First-principles data

At the r2SCAN+rVV10 level, Rb2NiP2 (Cmcm) shows a net magnetic moment of 0.00 μB per formula unit.
According to r2SCAN+D3(BJ), MoWVSnS8 (Cm) (remark: another spin order may be lower) has a net magnetic moment of 1.24 μB per formula unit.
At the r2SCAN level, zirconium iron silicide (ZrFe$_5$Si$_3$) (P6$_3$/m, hexagonal) (remark: the magnetic order is undecided) shows a net magnetic moment of 10.60 μB per formula unit.
According to r2SCAN+rVV10, Tl$_2$MgSiSe$_4$ (I-42m, tetragonal) has a net magnetic moment of 0.00 μB per formula unit.
According to r2SCAN+rVV10, the Sr-Pd-Cd compound Sr$_2$Pd$_2$Cd (Immm, orthorhombic) has a net magnetic moment of 0.00 μB per formula unit.
At the SCAN+rVV10 level, V2Sn3S6Se4 (P3m1) (remark: another spin order may be lower) shows a net magnetic moment of 2.04 μB per formula unit.
According to r2SCAN+rVV10, As$_4$Se$_3$ (Pnma, orthorhombic) has a net magnetic moment of 0.00 μB per formula unit.
At the revPBE level, MoVS$_2$Se$_2$ (P-6m2, hexagonal) shows a net magnetic moment of 0.96 μB per formula unit.
At the r2SCAN level, the Cu-Au compound CuAu (Imma, orthorhombic) shows a net magnetic moment of 0.00 μB per formula unit.
According to r2SCAN, cadmium titanium nitride (Cd$_2$Ti$_4$N$_3$) (P-3m1, trigonal) has a net magnetic moment of 0.00 μB per formula unit.
At the r2SCAN level, Nb$_3$Sb$_4$Te$_3$ (Im-3m, cubic) shows a net magnetic moment of 0.00 μB per formula unit.
At the WC level, bismuth iron aluminum oxide (Bi$_2$FeAlO$_6$) (C2/m, monoclinic) (remark: doubtful; other calculations of this phase find no net moment) shows a net magnetic moment of 2.49 μB per formula unit.